Simulation summary

- TaBiCaO₅ [Pbca, orthorhombic]: r²SCAN electrons per atom (filled shells, Bi 6s) 1.7, band centre from the valence band top (filled shells, Bi 6s) -7.80 eV, electrons per atom (filled shells, Bi 6p) 1.4, band centre from the valence band top (filled shells, Bi 6p) -3.30 eV, electrons per atom (filled shells, Ta 5d) 2.4, band centre from the valence band top (filled shells, Ta 5d) -3.56 eV
- ZrTaGa [Ima2]: r²SCAN electrons per atom (filled shells, Ga 4p) 2.5, band centre from the Fermi level (filled shells, Ga 4p) -2.64 eV
- Sc₂Ba₃O₅S [P4/mmm, tetragonal]: r²SCAN electrons per atom (filled shells, Ba 5p) 5.9, band centre from the valence band top (filled shells, Ba 5p) -11.55 eV, electrons per atom (filled shells, Sc 3d) 1.3, band centre from the valence band top (filled shells, Sc 3d) -2.86 eV, electrons per atom (filled shells, O 2p) 5.2, band centre from the valence band top (filled shells, O 2p) -2.36 eV
- PtTa₂Se₄S₂ [C2/m, monoclinic]: r2SCAN+rVV10 electrons per atom (filled shells, Pt 5d) 8.6, band centre from the Fermi level (filled shells, Pt 5d) -3.44 eV, electrons per atom (filled shells, Ta 5d) 3.7, electrons per atom (filled shells, Se 4p) 4.3, band centre from the Fermi level (filled shells, Se 4p) -3.22 eV, electrons per atom (filled shells, S 3p) 4.4
- Rh₄Cu₃YO₁₂ [Im3̄, cubic]: r2SCAN+U electrons per atom (filled shells, O 2p) 4.9, band centre from the Fermi level (filled shells, O 2p) -4.25 eV
- Al₄CuPd₂Y [R3̄m, rhombohedral]: r²SCAN electrons per atom (filled shells, Al 3p) 2.3, band centre from the Fermi level (filled shells, Al 3p) -3.56 eV
- AuScAs₂ [P4/nmm, tetragonal]: r²SCAN electrons per atom (filled shells, As 4p) 3.7, band centre from the Fermi level (filled shells, As 4p) -3.23 eV
- Fe₁₇La₂C₂ [C2/m, monoclinic]: r²SCAN electrons per atom (filled shells, La 5d) 2.5, band centre from the Fermi level (filled shells, La 5d) -2.62 eV, electrons per atom (filled shells, La 4f) 0.2, band centre from the Fermi level (filled shells, La 4f) -1.85 eV, electrons per atom (filled shells, Fe 3d) 6.7, band centre from the Fermi level (filled shells, Fe 3d) -2.58 eV
- Nb5In [Cmmm]: r²SCAN electrons per atom (filled shells, Nb 4d) 4.2, band centre from the Fermi level (filled shells, Nb 4d) -1.78 eV, electrons per atom (filled shells, In 5s) 1.0, band centre from the Fermi level (filled shells, In 5s) -6.45 eV, electrons per atom (filled shells, In 5p) 2.3, band centre from the Fermi level (filled shells, In 5p) -2.60 eV
- SrIr2Ga2 [Fddd]: r²SCAN electrons per atom (filled shells, Ir 5d) 8.2, band centre from the Fermi level (filled shells, Ir 5d) -2.43 eV, electrons per atom (filled shells, Ga 4s) 1.3, band centre from the Fermi level (filled shells, Ga 4s) -6.80 eV, electrons per atom (filled shells, Ga 4p) 2.3, band centre from the Fermi level (filled shells, Ga 4p) -3.05 eV